DFT results

PtNiCoFe (Pmmm) by r2SCAN meta-GGA => V$_{zz}$ at the Fe nucleus 1.65 ×10²¹ V/m², V$_{zz}$ at the Co nucleus -3.66 ×10²¹ V/m², Co-site field-gradient asymmetry parameter 0.12, Co NQCC (absolute value) 37.2 MHz, frequency of the uppermost Co NQR line 7.95 MHz
GaLa$_2$SbO$_7$ (Imma) by r2SCAN meta-GGA => V$_{zz}$ at the Ga nucleus -5.40 ×10²¹ V/m², Ga-site field-gradient asymmetry parameter 0.32, Ga NQCC (absolute value) 22.3 MHz, frequency of the uppermost Ga NQR line 11.3 MHz, V$_{zz}$ at the Sb nucleus 12.6 ×10²¹ V/m², Sb-site field-gradient asymmetry parameter 0.19
TiCr$_2$S$_4$ (C2/m) by r2SCAN meta-GGA => V$_{zz}$ at the Cr nucleus -0.83 ×10²¹ V/m², Cr-site field-gradient asymmetry parameter 0.05, Cr NQCC (absolute value) 3.00 MHz, frequency of the uppermost Cr NQR line 1.50 MHz, V$_{zz}$ at the Ti nucleus -2.69 ×10²¹ V/m², Ti-site field-gradient asymmetry parameter 0.73
InY$_3$O (I4/mmm) by r2SCAN meta-GGA => V$_{zz}$ at the In nucleus 2.86 ×10²¹ V/m², In-site field-gradient asymmetry parameter 0.00, In NQCC (absolute value) 53.5 MHz, frequency of the uppermost In NQR line 8.91 MHz, V$_{zz}$ at the O nucleus -3.35 ×10²¹ V/m², O-site field-gradient asymmetry parameter 0.00
Y$_6$C$_3$Te$_2$ (C2/m) by r2SCAN meta-GGA => V$_{zz}$ at the Te nucleus 4.09 ×10²¹ V/m², Te-site field-gradient asymmetry parameter 0.06
C$_{10}$H$_2$I$_2$O$_2$S$_2$ (P2$_1$/c) by r2SCAN+rVV10 => V$_{zz}$ at the I nucleus 120 ×10²¹ V/m², I-site field-gradient asymmetry parameter 0.11, I NQCC (absolute value) 1996 MHz, frequency of the uppermost I NQR line 597 MHz
GaAu$_2$MgSr (I$\bar{4}$m2) by r2SCAN meta-GGA => V$_{zz}$ at the Sr nucleus 4.54 ×10²¹ V/m², Sr-site field-gradient asymmetry parameter 0.00, Sr NQCC (absolute value) 33.5 MHz, frequency of the uppermost Sr NQR line 5.58 MHz, V$_{zz}$ at the Mg nucleus 0.07 ×10²¹ V/m², Mg-site field-gradient asymmetry parameter 0.00
C$_{10}$H$_6$N$_2$O$_6$Re$_2$ (P2$_1$/m) by r2SCAN+rVV10 => V$_{zz}$ at the Re nucleus -20.0 ×10²¹ V/m², Re-site field-gradient asymmetry parameter 0.72, Re NQCC (absolute value) 939 MHz, frequency of the uppermost Re NQR line 260 MHz, V$_{zz}$ at the N nucleus -6.89 ×10²¹ V/m², N-site field-gradient asymmetry parameter 0.52
PbGe$_4$Se$_5$ (C2/m) by r2SCAN meta-GGA => V$_{zz}$ at the Pb nucleus -1.20 ×10²¹ V/m², Pb-site field-gradient asymmetry parameter 0.89
perovskite-type Rh$_3$EuB by r2SCAN meta-GGA => V$_{zz}$ at the Eu nucleus 0.00 ×10²¹ V/m², V$_{zz}$ at the Rh nucleus -6.66 ×10²¹ V/m², Rh-site field-gradient asymmetry parameter 0.00, V$_{zz}$ at the B nucleus 0.00 ×10²¹ V/m²
Ca2IrN2 (I4/mmm) by r2SCAN meta-GGA => V$_{zz}$ at the Ca nucleus 0.27 ×10²¹ V/m², Ca-site field-gradient asymmetry parameter 0.00, Ca NQCC (absolute value) 0.267 MHz, frequency of the uppermost Ca NQR line 0.057 MHz, V$_{zz}$ at the N nucleus -5.75 ×10²¹ V/m², N-site field-gradient asymmetry parameter 0.00
Zn2Ga3Al7 (P2/m) by r2SCAN meta-GGA => V$_{zz}$ at the Zn nucleus -2.37 ×10²¹ V/m², Zn-site field-gradient asymmetry parameter 0.09, Zn NQCC (absolute value) 6.98 MHz, frequency of the uppermost Zn NQR line 2.09 MHz
PtMnPbO$_6$ (P$\bar{3}$1c) by r2SCAN meta-GGA => V$_{zz}$ at the Pb nucleus -4.96 ×10²¹ V/m², Pb-site field-gradient asymmetry parameter 0.04, V$_{zz}$ at the Mn nucleus 0.33 ×10²¹ V/m², Mn-site field-gradient asymmetry parameter 0.11, Mn NQCC (absolute value) 2.66 MHz, frequency of the uppermost Mn NQR line 0.795 MHz
NaCu2RuCl8 (P-1) by r2SCAN+U+rVV10 => V$_{zz}$ at the Na nucleus 0.60 ×10²¹ V/m², Na-site field-gradient asymmetry parameter 0.33, Na NQCC (absolute value) 1.51 MHz, frequency of the uppermost Na NQR line 0.771 MHz, V$_{zz}$ at the Cu nucleus -6.64 ×10²¹ V/m², Cu-site field-gradient asymmetry parameter 0.43
Al$_4$ZnRh (I4$_1$/amd) by r2SCAN meta-GGA => V$_{zz}$ at the Al nucleus -1.69 ×10²¹ V/m², Al-site field-gradient asymmetry parameter 0.88, Al NQCC (absolute value) 6.00 MHz, frequency of the uppermost Al NQR line 1.62 MHz
Zr2ThBa3O9 (No. 164) by r2SCAN meta-GGA => V$_{zz}$ at the Th nucleus -21.1 ×10²¹ V/m², Th-site field-gradient asymmetry parameter 0.00, Th NQCC (absolute value) 1583 MHz, frequency of the uppermost Th NQR line 475 MHz, V$_{zz}$ at the Zr nucleus 0.96 ×10²¹ V/m², Zr-site field-gradient asymmetry parameter 0.00